Computed values

* hexagonal WS2 (0001) with an orthorhombic Al4CO4 (010) overlayer: r2SCAN+rVV10 separation work 0.23 J/m2, shortest distance across the interface 2.99 Å, interface dipole (ID) -0.07 eV
* fcc Au (111) with an orthorhombic ZrGe2 (001) overlayer, fit 2: r2SCAN+rVV10 separation work 2.15 J/m2, shortest distance across the interface 2.49 Å, work function of ZrGe2 minus that of Au -0.982 eV